At the r²SCAN level, orthorhombic CaNb<sub>2</sub>O<sub>4</sub> [Pbcm] (600 K) shows a median heat-carrier MFP of 26 nm, a thermal-conductivity-weighted median phonon group velocity of 4.4 km s⁻¹ and a median phonon scattering time for heat-carrying modes of 5.7 ps.